Q: What does r²SCAN give for LiEuS$_2$O$_8$ (P$\bar{4}$n2)?
A: The spin splitting between the valence band edges is 0.25 eV and the CBM offset between the two spin channels is 4.06 eV.

Task: estimate the r²SCAN result for Am6WO12 (R-3).
Answer: spin splitting between the valence band edges 3.01 eV and CBM offset between the two spin channels 1.00 eV

Task: estimate the r²SCAN result for ReEuH$_9$ (Cmcm).
Answer: spin splitting between the valence band edges 3.27 eV and CBM offset between the two spin channels 0.35 eV

Q: What does r2SCAN+U give for Cs3CrO4 (C2)?
A: The spin splitting between the valence band edges is 2.44 eV and the CBM offset between the two spin channels is 0.80 eV.

Task: estimate the r2SCAN+U result for NpUSr$_2$O$_6$ (P2$_1$/c).
Answer: spin splitting between the valence band edges 2.82 eV and CBM offset between the two spin channels 0.59 eV

Q: What does r2SCAN+U give for sodium hexachlorotitanate(III) (P2$_1$/c)?
A: The spin splitting between the valence band edges is 1.73 eV and the CBM offset between the two spin channels is 0.66 eV.

Task: estimate the r2SCAN+rVV10 result for GdCl$_3$·6H$_2$O (P2/c).
Answer: spin splitting between the valence band edges 0.01 eV and CBM offset between the two spin channels 1.01 eV

Task: estimate the r2SCAN+U result for VAm$_2$MgO$_6$ (C2/m).
Answer: spin splitting between the valence band edges 2.01 eV and CBM offset between the two spin channels 1.50 eV